{"compound": "hafnium zirconium oxide (HfZr3O8)", "space_group": "I-42m", "system": "N_O defect, 8i site at (0.25, 0.25, 0.85), under the growth conditions most favorable for the defect", "method": "r2SCAN with HSE06 band edges", "remark": "further charges may be stable", "ΔEf(q = +3) with the Fermi energy at the VBM [eV]": -4.23, "ΔEf(q = +2) with the Fermi energy at the VBM [eV]": -2.37, "ΔEf(q = 0) with the Fermi energy at the VBM [eV]": 2.52, "ΔEf(q = -1) with the Fermi energy at the VBM [eV]": 4.13}
{"compound": "copper gallium aluminum selenide (Cu2GaAlSe4)", "space_group": "I-42m", "system": "H_i defect, in the growth environment that most promotes this defect", "method": "r2SCAN with HSE06 band edges", "ΔEf(q = +1) with the Fermi energy at the VBM [eV]": 1.24, "ΔEf(q = -1) with the Fermi energy at the VBM [eV]": 2.78}
{"compound": "polar orthorhombic zirconium(IV) oxide", "system": "C_O defect, 4a site, fractional coordinates 0.13, 0.43, 0.36, growth limit where the defect forms most readily", "method": "r2SCAN with HSE06 band edges", "remark": "further charges may be stable", "ΔEf(q = -2) with the Fermi energy at the VBM [eV]": 10.59}
{"compound": "Sr2ScGaS5", "space_group": "Cmc21", "system": "Si on Ga's site, in the growth that favours it most", "method": "r2SCAN with HSE06 band edges", "ΔEf(q = +1) with the Fermi energy at the VBM [eV]": -1.38, "ΔEf(q = 0) with the Fermi energy at the VBM [eV]": 1.02}
{"compound": "2H-MoSeS", "space_group": "P63mc", "system": "interstitial Se, in the growth that favours it most", "method": "r2SCAN+rVV10 with HSE06 band edges", "ΔEf(q = +2) with the Fermi energy at the VBM [eV]": 3.91, "ΔEf(q = +1) with the Fermi energy at the VBM [eV]": 4.24, "ΔEf(q = 0) with the Fermi energy at the VBM [eV]": 3.81, "ΔEf(q = -1) with the Fermi energy at the VBM [eV]": 5.16, "ΔEf(q = -2) with the Fermi energy at the VBM [eV]": 6.17}
{"compound": "LaNb7O12", "space_group": "P21/c", "system": "Nb vacancy, site 4e at 0.16 0.13 0.62, in the growth that favours it most", "method": "r2SCAN with HSE06 band edges", "ΔEf(q = -1) with the Fermi energy at the VBM [eV]": 3.14, "ΔEf(q = -2) with the Fermi energy at the VBM [eV]": 3.98, "ΔEf(q = -3) with the Fermi energy at the VBM [eV]": 5.00}
{"compound": "strontium zirconium oxide (Sr6ZrO8)", "space_group": "Fm-3m", "system": "N_O defect, Wyckoff position 24e (0.21, 0, 0), at the chemical potential limit most favorable to the defect", "method": "r2SCAN with HSE06 band edges", "remark": "further charges may be stable", "ΔEf(q = +3) with the Fermi energy at the VBM [eV]": -1.85, "ΔEf(q = 0) with the Fermi energy at the VBM [eV]": 1.98, "ΔEf(q = -1) with the Fermi energy at the VBM [eV]": 4.41}
{"compound": "CsK2Ho(PO4)2", "space_group": "P-3m1", "system": "interstitial O, in the growth that favours it most", "method": "r2SCAN with HSE06 band edges", "ΔEf(q = +1) with the Fermi energy at the VBM [eV]": 1.39, "ΔEf(q = 0) with the Fermi energy at the VBM [eV]": 2.75, "ΔEf(q = -1) with the Fermi energy at the VBM [eV]": 6.41, "ΔEf(q = -2) with the Fermi energy at the VBM [eV]": 10.28}
{"compound": "magnesium cadmium telluride (MgCd4Te5)", "space_group": "R3m", "system": "Cd_Te defect, 3a site, fractional coordinates 0, 0, 0.75, growth limit where the defect forms most readily", "method": "r2SCAN+rVV10 with HSE06 band edges", "remark": "further charges may be stable", "ΔEf(q = +2) with the Fermi energy at the VBM [eV]": 0.34, "ΔEf(q = +1) with the Fermi energy at the VBM [eV]": 1.22, "ΔEf(q = 0) with the Fermi energy at the VBM [eV]": 2.00, "ΔEf(q = -1) with the Fermi energy at the VBM [eV]": 3.64, "ΔEf(q = -2) with the Fermi energy at the VBM [eV]": 5.61}
{"compound": "scheelite-type strontium chromate(VI)", "system": "H_i defect, in the growth environment that most promotes this defect", "method": "r2SCAN with HSE06 band edges", "ΔEf(q = +1) with the Fermi energy at the VBM [eV]": -1.80, "ΔEf(q = 0) with the Fermi energy at the VBM [eV]": 0.81}
{"compound": "wurtzite-stannite CZSiS", "system": "Mn_Zn defect, in the growth environment that most promotes this defect", "method": "r2SCAN with HSE06 band edges", "ΔEf(q = -1) with the Fermi energy at the VBM [eV]": 2.55}
{"compound": "strontium silver scandium telluride (SrAgScTe3)", "space_group": "Pnma", "system": "v_Sc defect, in the growth environment that most promotes this defect", "method": "r2SCAN+rVV10 with HSE06 band edges", "remark": "further charges may be stable", "ΔEf(q = +1) with the Fermi energy at the VBM [eV]": 2.08, "ΔEf(q = -1) with the Fermi energy at the VBM [eV]": 2.23, "ΔEf(q = -2) with the Fermi energy at the VBM [eV]": 2.29, "ΔEf(q = -3) with the Fermi energy at the VBM [eV]": 2.67}
{"compound": "indium monophosphide", "system": "Ti_i defect, in the growth environment that most promotes this defect", "method": "r2SCAN+rVV10 with HSE06 band edges", "remark": "further charges may be stable", "ΔEf(q = +3) with the Fermi energy at the VBM [eV]": 0.99, "ΔEf(q = +2) with the Fermi energy at the VBM [eV]": 1.50, "ΔEf(q = +1) with the Fermi energy at the VBM [eV]": 2.69}
{"compound": "magnesium aluminum selenide (MgAl2Se4)", "space_group": "R-3m", "system": "Mg_Al defect, in the growth environment that most promotes this defect", "method": "r2SCAN+rVV10 with HSE06 band edges", "remark": "further charges may be stable", "ΔEf(q = 0) with the Fermi energy at the VBM [eV]": 0.25, "ΔEf(q = -1) with the Fermi energy at the VBM [eV]": 0.84}
{"compound": "iridium(III) fluoride", "space_group": "R-3c", "system": "Li_i defect, in the growth environment that most promotes this defect", "method": "r2SCAN with HSE06 band edges", "remark": "further charges may be stable", "ΔEf(q = +1) with the Fermi energy at the VBM [eV]": 1.03, "ΔEf(q = 0) with the Fermi energy at the VBM [eV]": 3.16}
{"compound": "Zn4P6ON12", "space_group": "I-43m", "system": "interstitial O, in equilibrium with the phases into which the crystal would decompose", "method": "r2SCAN with HSE06 band edges", "ΔEf(q = 0) with the Fermi energy at the VBM [eV]": 3.84, "ΔEf(q = -1) with the Fermi energy at the VBM [eV]": 6.66, "ΔEf(q = -2) with the Fermi energy at the VBM [eV]": 9.78}
{"compound": "zinc tungsten oxide (Zn2WO4)", "space_group": "C2/c", "system": "W_Zn defect, in the growth environment that most promotes this defect", "method": "r2SCAN with HSE06 band edges", "ΔEf(q = +1) with the Fermi energy at the VBM [eV]": 2.29, "ΔEf(q = 0) with the Fermi energy at the VBM [eV]": 2.85, "ΔEf(q = -2) with the Fermi energy at the VBM [eV]": 6.02, "ΔEf(q = -3) with the Fermi energy at the VBM [eV]": 7.54}
{"compound": "Y4Ga2O9", "space_group": "P21/c", "system": "interstitial Ga, in the growth that favours it most", "method": "r2SCAN with HSE06 band edges", "remark": "further charges may be stable", "ΔEf(q = +3) with the Fermi energy at the VBM [eV]": -7.50, "ΔEf(q = +2) with the Fermi energy at the VBM [eV]": -3.89, "ΔEf(q = +1) with the Fermi energy at the VBM [eV]": -1.47}
{"compound": "Sc2GeTe4", "space_group": "C2/m", "system": "Ga_Ge defect, in the growth environment that most promotes this defect", "method": "r2SCAN+rVV10 with HSE06 band edges", "ΔEf(q = 0) with the Fermi energy at the VBM [eV]": 0.84, "ΔEf(q = -1) with the Fermi energy at the VBM [eV]": 1.02}
{"compound": "cadmium carbodiimide", "space_group": "R-3m", "system": "Si_N defect, in equilibrium with the host's decomposition products", "method": "r2SCAN with HSE06 band edges", "ΔEf(q = -1) with the Fermi energy at the VBM [eV]": 8.65}
{"compound": "barium tin sulfide (BaSnS3)", "space_group": "Pnma", "system": "Al_Sn defect, in the growth environment that most promotes this defect", "method": "r2SCAN+rVV10 with HSE06 band edges", "ΔEf(q = +1) with the Fermi energy at the VBM [eV]": 0.91, "ΔEf(q = 0) with the Fermi energy at the VBM [eV]": 1.37, "ΔEf(q = -1) with the Fermi energy at the VBM [eV]": 1.86}
{"compound": "BiMg2O2(PO4)", "space_group": "Pnma", "system": "Pb_Bi defect, in the growth environment that most promotes this defect", "method": "r2SCAN with HSE06 band edges", "ΔEf(q = 0) with the Fermi energy at the VBM [eV]": 1.06, "ΔEf(q = -1) with the Fermi energy at the VBM [eV]": 2.79}
{"compound": "Cu2MgSiSe2S2", "space_group": "Fmm2", "system": "H_i defect, in the growth environment that most promotes this defect", "method": "r2SCAN with HSE06 band edges", "ΔEf(q = +1) with the Fermi energy at the VBM [eV]": 0.93, "ΔEf(q = -1) with the Fermi energy at the VBM [eV]": 2.95}
{"compound": "yttrium oxide fluoride", "space_group": "P2_1/c", "system": "Tm_Y defect, in the growth environment that most promotes this defect", "method": "r2SCAN with HSE06 band edges", "remark": "further charges may be stable", "ΔEf(q = 0) with the Fermi energy at the VBM [eV]": 0.12}
{"compound": "barium strontium oxide (Ba3Sr4O7)", "space_group": "Immm", "system": "v_Sr defect, 4i site at (0, 0, 0.43), under the growth conditions most favorable for the defect", "method": "r2SCAN with HSE06 band edges", "remark": "further charges may be stable", "ΔEf(q = -1) with the Fermi energy at the VBM [eV]": 2.71, "ΔEf(q = -2) with the Fermi energy at the VBM [eV]": 3.38}
{"compound": "SbAsTeSe2", "space_group": "R3m", "system": "Co_As defect, in the growth environment that most promotes this defect", "method": "r2SCAN+rVV10 with HSE06 band edges", "ΔEf(q = 0) with the Fermi energy at the VBM [eV]": 1.18, "ΔEf(q = -1) with the Fermi energy at the VBM [eV]": 1.36}
{"compound": "rubidium tetrachlorocadmate", "space_group": "I4/mmm", "system": "Ag_Cd defect, in the growth environment that most promotes this defect", "method": "r2SCAN+rVV10 with HSE06 band edges", "ΔEf(q = +3) with the Fermi energy at the VBM [eV]": 0.24, "ΔEf(q = +1) with the Fermi energy at the VBM [eV]": -0.17, "ΔEf(q = 0) with the Fermi energy at the VBM [eV]": 0.66, "ΔEf(q = -1) with the Fermi energy at the VBM [eV]": 2.53}
{"compound": "silver mercury aluminum selenide (AgHg2AlSe4)", "space_group": "I-42m", "system": "v_Al defect, in the growth environment that most promotes this defect", "method": "r2SCAN+rVV10 with HSE06 band edges", "ΔEf(q = +3) with the Fermi energy at the VBM [eV]": 0.71, "ΔEf(q = 0) with the Fermi energy at the VBM [eV]": 1.67, "ΔEf(q = -3) with the Fermi energy at the VBM [eV]": 4.05}
{"compound": "rubidium telluride (Rb2Te3)", "space_group": "Pnma", "system": "v_Te defect, Wyckoff 4c, x = 0.24, y = 0.25, z = 0.78, in the chemical potential limit that most favors the defect", "method": "r2SCAN+rVV10 with HSE06 band edges", "remark": "further charges may be stable", "ΔEf(q = 0) with the Fermi energy at the VBM [eV]": 0.71, "ΔEf(q = -1) with the Fermi energy at the VBM [eV]": 1.77, "ΔEf(q = -2) with the Fermi energy at the VBM [eV]": 2.66}
{"compound": "beryllium tin phosphide (BeSnP2)", "space_group": "I-42d", "system": "Sb_Sn defect, in the growth environment that most promotes this defect", "method": "r2SCAN with HSE06 band edges", "ΔEf(q = +1) with the Fermi energy at the VBM [eV]": 0.34, "ΔEf(q = 0) with the Fermi energy at the VBM [eV]": 1.56, "ΔEf(q = -1) with the Fermi energy at the VBM [eV]": 3.05}
{"compound": "Ba5V3O12F", "space_group": "P6_3/m", "system": "H_i defect, in the growth environment that most promotes this defect", "method": "r2SCAN with HSE06 band edges", "ΔEf(q = +1) with the Fermi energy at the VBM [eV]": -1.92, "ΔEf(q = -1) with the Fermi energy at the VBM [eV]": 5.48}
{"compound": "copper niobium vanadium telluride (Cu6NbVTe8)", "space_group": "P-42m", "system": "Cu_Nb defect, in the growth environment that most promotes this defect", "method": "r2SCAN+rVV10 with HSE06 band edges", "remark": "further charges may be stable", "ΔEf(q = -1) with the Fermi energy at the VBM [eV]": 1.66, "ΔEf(q = -2) with the Fermi energy at the VBM [eV]": 2.67}